DFT results

r2SCAN run on Zr₅SiSb₂ (I4/mcm) finished: average interband contribution to Im(ε) in the 800–2500 nm range = 37
r2SCAN with HSE06 band edges run on gadolinium disilicide contact to silicon(110), with Sb segregation (remark: this method failed its lab check; 4f levels left out) finished: electron injection barrier = 0.74 eV, hole injection barrier = 0.38 eV
a dielectric-dependent hybrid with spin–orbit coupling run on Ba₀.₅Pb₀.₅SnO₃/SrHf₀.₇₅Sn₀.₂₅O₃ heterostructure on Ba₀.₅Pb₀.₅SnO₃(001) (remark: this method failed a lab check: barrier for electrons) finished: conduction band offset Ec(SrHf₀.₇₅Sn₀.₂₅O₃) − Ec(Ba₀.₅Pb₀.₅SnO₃) = 3.12 eV
r2SCAN run on SrCaPd₂Al₄Si₂ (C2), under biaxial strain of +1.2% in the (100) plane finished: density of states within about 0.2 eV of the Fermi energy = 0.265 states/eV per atom, energy difference ΔE with respect to the unstrained lattice = 2.619 meV/atom, ⟨σ∥⟩ (tension positive) = 1.748 GPa
r2SCAN+rVV10 run on ZrSnS3Te (P3m1) finished: density of states within about 0.2 eV of the Fermi energy = 0.135 states/eV per atom
r2SCAN run on NaAlOSe (Pmc21) finished: mh* along a = 1.3 m_0, mh* (∥ c) = 2.1 m_0, hole mass along the b-axis = 2.1 m_0
r2SCAN run on Mg2MnRuAs2 (Ibam) finished: absolute value of eQV_zz/h at the manganese nucleus = 24.4 MHz, highest NQR transition frequency for Mn = 6.68 MHz, zz component of the Ru electric-field-gradient tensor in its principal axis system = 2.79 ×10²¹ V/m², electric field gradient asymmetry η at the ruthenium nucleus = 0.17, absolute value of eQV_zz/h at the ruthenium nucleus = 31.0 MHz, highest NQR transition frequency for Ru = 9.25 MHz
r2SCAN run on Ra₂MgRuO₆ (Fm-3m) finished: zz component of the Ra electric-field-gradient tensor in its principal axis system = -6.72 ×10²¹ V/m², electric field gradient asymmetry η at the radium nucleus = 0.00, zz component of the Mg electric-field-gradient tensor in its principal axis system = -0.04 ×10²¹ V/m², electric field gradient asymmetry η at the magnesium nucleus = 0.00, absolute value of eQV_zz/h at the magnesium nucleus = 0.196 MHz, highest NQR transition frequency for Mg = 0.059 MHz
r2SCAN run on CaPtAl (Pnma) finished: calculated Eg^SOC = 0.00 eV
PBEsol with spin–orbit coupling run on NbW5 (Cmmm) finished: phonon cutoff energy = 32 meV
r2SCAN run on Eu2ZnN2 (I4/mmm) finished: magnetic moment = 2.79 μB per atom
PBEsol+DMFT run on TiTa₃Si₂ (Fmm2) finished: calculated band gap = 0.00 eV
r2SCAN with spin–orbit coupling run on Zn4P6N12S (I-43m), electrons finished: maximum S²σ/τ at 300 K for abs(S) ≥ 100 μV/K = 3.5 ×10¹⁰ W/(m K² s), maximum S²σ/τ at 600 K for abs(S) ≥ 100 μV/K = 17 ×10¹⁰ W/(m K² s)
r2SCAN run on TiRhGa (P6₃/mmc) finished: interband ε2 at 3 eV = 13, interband ε2 at 5 eV = 8.7
r2SCAN shifted to the HSE06 gap run on scheelite-type ScVO4 (I41/a) finished: refractive index n (λ → ∞) = 2.32, high-frequency dielectric constant ε∞ = 5.38, RI at 589 nm = 2.41, birefringence in the long-wavelength limit = 0.177, 589 nm birefringence = 0.201, V-number = 21
r2SCAN+U run on Cu2FeF6 (P21/c) finished: bulk modulus divided by modulus of rigidity = 2.17, longitudinal sound velocity = 4.38 km s⁻¹, shear-wave speed cs = 2.34 km s⁻¹, vm = 2.61 km s⁻¹, Debye temperature = 337 K, κ_min = 0.95 W/m-K
r2SCAN run on CrNb₅O₆ (P4/mmm) finished: enthalpy of formation = -2.14 eV/atom
r2SCAN with spin–orbit coupling run on fergusonite HoNbO₄, conduction electrons finished: Seebeck coefficient S at T = 900 K and doping concentration 1e+18 cm⁻³ = -812 uV/K, Seebeck coefficient S at T = 900 K and doping concentration 1e+19 cm⁻³ = -614 uV/K, Seebeck coefficient S at T = 900 K and doping concentration 1e+20 cm⁻³ = -416 uV/K, Seebeck coefficient S at T = 900 K and doping concentration 1e+21 cm⁻³ = -222 uV/K
r2SCAN run on YPt₂Zn₄ (P4₂/mnm) finished: resistivity–mean free path product along the worst axis = 16.3 ×10⁻¹⁶ Ω m²
r2SCAN run on TiIrPdZn (I-4m2) finished: Ir–Zn nearest-neighbor distance = 2.67 Å, Ti–Ir nearest-neighbor distance = 2.67 Å, Ti–Pd nearest-neighbor distance = 2.67 Å
PBEsol run on MgCd₇Te₈ (P3m1) finished: volume = 34.1 Å³/atom
r2SCAN run on Pd₃Au₂Al₂ (C2/m) finished: G-modulus = 42.7 GPa, tensile modulus = 117 GPa, negative ratio of transverse to axial strain = 0.37, volumetric mass density = 11.7 g/cm³, hydrostatic bulk modulus = 144 GPa, AU = 1.5
PBEsol with spin–orbit coupling run on Ta₃W (Immm) finished: resistivity temperature coefficient α at 300 K = 0.36 % per K, volume resistivity at 77 K = 2.0 micro-ohm cm, electrical resistivity ρ at 300 K of a 8 nm wire oriented along the most favourable of the three axes = 15 micro-ohm cm, current-weighted average electron MFP ⟨ℓ⟩ at 300 K = 6.3 nm, Drude relaxation time at 300 K = 8.9 fs, electronic thermal conductivity LσT at 300 K (Wiedemann–Franz) = 62 W/m-K
r2SCAN+rVV10 run on Sr₂GeBr₆ (P2₁/c) finished: me* = 1.30 m_0